Simulation summary

Fm-3m Ag(111) on P-3m1 Ba5Ta4O15(0001) / r2SCAN+rVV10 (remark: this method failed a lab check: work of separation) / ideal work of separation (W_sep) 0.544 J/m²